{"compound": "As6 C1 Sc8", "space_group": "Fm-3m, #225", "method": "a learned potential, quasi-harmonic to first order, on a structure that the potential relaxed and DFT didn't", "mean linear thermal expansion at 300 K by a learned potential [10⁻⁶/K]": 9.4, "mean linear thermal expansion from 300 to 1000 K by a learned potential [10⁻⁶/K]": 10.1, "mean Grüneisen parameter at 300 K by a learned potential": 1.32, "thermal pressure coefficient at 300 K by a learned potential [MPa/K]": 2.40, "thermal expansion along a at 300 K by a learned potential [10⁻⁶/K]": 9.4, "thermal expansion along b at 300 K by a learned potential [10⁻⁶/K]": 9.4}